Computed values

r²SCAN+rVV10 predicts that Bi2RuO7 (bismuth ruthenium oxide) in #46 has a net magnetic moment of 0.00 μB per formula unit. DFT (r2SCAN) predicts that CsCrMo2O8 in P-3m1 has a net magnetic moment of 0.00 μB per formula unit. r²SCAN+D4 gives Hg7Al2Br8 (mercury aluminum bromide) in #2 a net magnetic moment of 0.00 μB per formula unit. DFT (r2SCAN) predicts that Hf2Pd3Hg intermetallic in #99 has a net magnetic moment of 0.00 μB per formula unit. r²SCAN+rVV10 gives Li3YBr4Cl2 in C2 a net magnetic moment of 0.00 μB per formula unit. DFT (r2SCAN) gives Ti2FeRh intermetallic in #123 a net magnetic moment of 0.6 μB per formula unit. DFT (r2SCAN) predicts that NaFe5F12 (sodium iron fluoride) in #65 (remark: another spin order may be lower) has a net magnetic moment of 4.54 μB per formula unit. DFT (r2SCAN) predicts that Ca2HgTl intermetallic in #38 has a net magnetic moment of 0.00 μB per formula unit. DFT (r2SCAN) gives Sr3Ta2O8 (strontium tantalum oxide) in #15 a net magnetic moment of 0.00 μB per formula unit. DFT (r2SCAN) gives Ni2BeGe2 (nickel beryllium germanide) in #164 a net magnetic moment of 0.00 μB per formula unit. DFT-PBEsol predicts that TiNaPoTe in #166 (remark: another spin order may be lower) has a net magnetic moment of 0.88 μB per formula unit. DFT (r2SCAN) gives CoRuIr intermetallic in #44 a net magnetic moment of 1.38 μB per formula unit. r²SCAN+rVV10 predicts that Ga4GeAs2Te in I-42m has a net magnetic moment of 0.00 μB per formula unit. DFT (r2SCAN) predicts that BiNaSb2Te2 in #156 has a net magnetic moment of 0.00 μB per formula unit. DFT (r2SCAN) gives Mg3Rh3Bi intermetallic in #166 a net magnetic moment of 0.00 μB per formula unit. DFT (r2SCAN) predicts that ScIr2O6 (scandium iridium oxide) in #162 has a net magnetic moment of 0.00 μB per formula unit. DFT (r2SCAN) gives Bi2Ni2O7 (bismuth nickel oxide) in #227 a net magnetic moment of 0.00 μB per formula unit. DFT (r2SCAN) predicts that NiTeS in #12 has a net magnetic moment of 0.00 μB per formula unit. DFT-PBEsol gives CrVS4 (chromium vanadium sulfide) in #187 a net magnetic moment of 0.26 μB per formula unit. DFT (r2SCAN) gives Ba5Zr2P3 (barium zirconium phosphide) in #10 (remark: the magnetic order is undecided) a net magnetic moment of 0.9 μB per formula unit. DFT (r2SCAN) gives SrInAl in Pnma a net magnetic moment of 0.00 μB per formula unit. r²SCAN+rVV10 gives Sr2CdBeTe4 (strontium cadmium beryllium telluride) in #121 a net magnetic moment of 0.00 μB per formula unit. DFT-PBE predicts that BeAl2S4 in I-42m has a net magnetic moment of 0.00 μB per formula unit. DFT (r2SCAN) predicts that Pt8Ga7Sn8Sb in F-43m has a net magnetic moment of 0.00 μB per formula unit. DFT (r2SCAN) predicts that Li4ScZn12Al12 intermetallic in #217 has a net magnetic moment of 0.00 μB per formula unit. r²SCAN+rVV10 predicts that LuAlN2 (lutetium aluminum nitride) in #156 has a net magnetic moment of 0.00 μB per formula unit. hybrid DFT (HSE06) gives NiAgCu2 intermetallic in #160 (remark: doubtful; another spin order may be lower) a net magnetic moment of 0.93 μB per formula unit. DFT (r2SCAN) gives Rb2BaPuO5 (rubidium barium plutonium oxide) in #71 a net magnetic moment of 0.00 μB per formula unit. r²SCAN+rVV10 predicts that indium(III) selenide in #160 has a net magnetic moment of 0.00 μB per formula unit. r²SCAN+U gives Mo8O21 (molybdenum oxide) in #7 a net magnetic moment of 0.00 μB per formula unit. DFT (r2SCAN) gives V3Co2NiSi3 (vanadium cobalt nickel silicide) in #156 (remark: doubtful: the run may have ended in a false, metastable or unconverged electronic or spin state; another spin order may be lower) a net magnetic moment of 1.00 μB per formula unit. r²SCAN+rVV10 gives RbScF4 (rubidium scandium fluoride) in #127 a net magnetic moment of 0.00 μB per formula unit.